* KAg7Ga8Te8S8 [P1]: HSEsol theoretical band gap with SOC 1.57 eV, mass density 5.35 g/cm3, E_hull (compound itself excluded from the hull) 66 meV per atom
* As0.25Bi1.75S3 [No. 62], random substitutional alloy: HSE06 theoretical band gap with SOC 1.61 eV, theoretical Eg^dir 2.22 eV